First-principles data

r²SCAN run on V6MoFe (P4/mmm) finished: energy above the convex hull = 32 meV per atom, cohesive energy per atom = 4.84 eV/atom, N(E_F) = 0.99 per eV per atom, unrenormalized Sommerfeld coefficient γ_0 = 18.64 mJ/(mol K²), crystallographic density D_x = 7.18 g cm⁻³
r²SCAN run on yttrium bismuth sulfide (Y3BiS2) (P-3m1) finished: energy above the convex hull = 67 meV per atom, cohesive energy per atom = 5.24 eV/atom, N(E_F) = 0.35 per eV per atom, unrenormalized Sommerfeld coefficient γ_0 = 4.92 mJ/(mol K²), crystallographic density D_x = 6.16 g cm⁻³, formation energy per atom including spin-orbit coupling = -1.811 eV/atom